When orthorhombic ZnGeAsP (I2_12_12_1, no. 24) (temperature: 300, mass of: P, mass: 74.9) is calculated with Boltzmann equation in r²SCAN, with P's mass set to 74.9, the average lattice thermal conductivity at room temperature (BTE, r2SCAN) with the atomic mass of one element changed is 22.50 W/mK, the largest principal value of the r2SCAN BTE lattice thermal conductivity tensor at room temperature with the mass of one element artificially altered is 23.06 W/mK, the r2SCAN BTE phonon thermal conductivity κ_ph in the direction of poorest heat conduction at room temperature, with one element assigned a different mass is 21.67 W/mK, the lattice thermal conductivity anisotropy κ_max/κ_min at room temperature with one element's mass changed (BTE, r2SCAN) is 1.06, the isotopically pure average lattice thermal conductivity at room temperature (r2SCAN, BTE, one element's mass changed) is 23.31 W/mK and the mean fractional linewidth ⟨Γ/ω⟩ at room temperature from the phonon BTE (r2SCAN, one element assigned a different mass) is 0.56 %.
We ran Boltzmann equation in r²SCAN, with Te's mass set to 79 on monoclinic Cu2ZnSiTe3S (Cm, no. 8) (temperature: 300, mass of: Te, mass: 79.0) and found that its average lattice thermal conductivity at room temperature (BTE, r2SCAN) with the atomic mass of one element changed is 5.69 W/mK, its largest principal value of the r2SCAN BTE lattice thermal conductivity tensor at room temperature with the mass of one element artificially altered is 5.88 W/mK, its r2SCAN BTE phonon thermal conductivity κ_ph in the direction of poorest heat conduction at room temperature, with one element assigned a different mass is 5.44 W/mK, its lattice thermal conductivity anisotropy κ_max/κ_min at room temperature with one element's mass changed (BTE, r2SCAN) is 1.08, its isotopically pure average lattice thermal conductivity at room temperature (r2SCAN, BTE, one element's mass changed) is 5.75 W/mK and its mean fractional linewidth ⟨Γ/ω⟩ at room temperature from the phonon BTE (r2SCAN, one element assigned a different mass) is 2.02 %.